First-principles data

| compound | space group | functional | result |
|---|---|---|---|
| rubidium potassium sodium arsenide RbKNaAs | No. 216 | LDA | conventional cell volume 439.4 Å³; number of atoms in the cell 16; volume per atom 27.47 Å³ |
| rubidium niobate (RbNbO3) | No. 194 | r2SCAN | conventional cell volume (20 atoms) 297.8 Å³; volume per atom 14.89 Å³ |
| TaW2CN2 | No. 8 | SevenNet-0 (machine-learned potential) | conventional cell volume (Z = 2) 128.0 Å³ |
| TiTaCo3Ir | R3m | r²SCAN+rVV10 | conventional cell volume (hexagonal axes, 18 atoms) 240.5 Å³ |
| AuPdSn2 intermetallic | No. 164 | PBE | conventional cell volume 88.23 Å³; number of formula units Z 1 |
| strontium lanthanum oxide Sr3La4O3 | No. 139 | r²SCAN+rVV10 | conventional cell volume (20 atoms) 494.6 Å³ |
| tin dioxide (SnO2) | No. 15 | SevenNet-0 (machine-learned potential) | conventional cell volume (Z = 8) 400.7 Å³ |
| rubidium zinc iron oxide Rb2ZnFeO4 | No. 82 | PBE | conventional cell volume 267.8 Å³; number of atoms in the cell 16 |
| Mg2HfZr7Zn2 intermetallic | No. 107 | PET-OMat-S (machine-learned potential) | conventional cell volume (24 atoms) 523.9 Å³ |
| Sc2ZnAl intermetallic | No. 123 | PET-OMAD-S (machine-learned potential) | conventional cell volume (Z = 1) 73.61 Å³ |
| lanthanum tin nitride La3SnN | No. 221 | PBEsol | conventional cell volume 128.1 Å³; number of atoms in the cell 5 |
| CoPtNi6 intermetallic | No. 123 | EAM (force field) | conventional cell volume 89.37 Å³; number of atoms in the cell 8 |